Simulation summary

1. SbS2 (space group C2/m, #12): r2SCAN+D3(BJ) cell volume 278.5 Å³, number of atoms in the cell 12, volume per atom 23.21 Å³
2. AgLa2LiO2S2 (space group P-4m2, #115): HSE12s cell volume V (Z = 1) 145.3 Å³, volume per atom 18.16 Å³
3. HgZn2AsI3 (space group Pm, #6): r2SCAN+SOC cell volume (7 atoms) 242.8 Å³, volume per atom 34.69 Å³
4. Sc6Si (space group Pbcm, #57): r²SCAN unit cell volume 661.9 Å³, number of atoms in the cell 28, volume per atom 23.64 Å³
5. SnWS4 (space group Imma, #74): MACE-MPA-0 (machine-learned potential) volume of the unit cell 532.6 Å³, number of atoms in the cell 24, volume per atom 22.19 Å³
6. HfFeTe (space group F-43m, #216): r²SCAN volume of the unit cell (Z = 4) 217.9 Å³, volume per atom 18.16 Å³
7. Ni2TbSi2 (space group I4/mmm, #139): r²SCAN cell volume V (Z = 2) 148.3 Å³
8. SrGe (space group P21/m): GGA-PBEsol cell volume (4 atoms) 111.6 Å³, volume per atom 27.91 Å³
9. MgCd5SSe2Te3 (space group Cm): GGA-PBE cell volume V 765.0 Å³, number of formula units Z 2, volume per atom 31.88 Å³
10. ScPtNiSn (space group F-43m): r²SCAN unit cell volume 263.3 Å³, number of atoms in the cell 16
11. InK2H5 (space group P4/mmm, #123): MS2 unit cell volume (8 atoms) 140.5 Å³
12. NiPdF6 (space group R-3, #148): GGA-PBEsol unit cell volume (hexagonal axes, 24 atoms) 280.5 Å³
13. Zn3LaSi2 (space group P6/mmm, #191): GGA-PBEsol unit cell volume (6 atoms) 105.8 Å³, volume per atom 17.63 Å³
14. Co3Al4 (space group R3m): GGA-PBEsol unit cell volume (hexagonal axes, Z = 3) 269.7 Å³
15. Sc3BiO6 (space group P2_1/c, #14): r2SCAN+rVV10 cell volume V 1031 Å³, number of atoms in the cell 80, volume per atom 12.89 Å³
16. Na2CdGe2Se6 (space group Cc): r2SCAN+D3 cell volume V 1190 Å³, number of formula units Z 4